Crystal, Symmetry, System, Method, Softest optical mode frequency at q = 0 (negative if unstable) [cm-1]
VAlO4, "F-43m, no. 216", -, PBEsol+U, -57.60
AlIn3NP3, Cm, +2.4% shear strain between [100] and [010], r2SCAN, 57.26
Ru2BaC2, "I4/mmm, no. 139", using the BaFe2C2 cell parameters, HSE06, 99.29
Ga2AgZr, "P4/mmm, no. 123", "ε_biax = +3% in the (001) plane, all other strains zero", PBEsol, 85.99